r2SCAN gives Hg4SSeTe2 (P3m1) a conventional cell volume of 253.6 Å³ and a number of formula units Z of 1. r2SCAN gives AgCo8S8 (Fm-3m) a conventional cell volume (Z = 4) of 1053 Å³.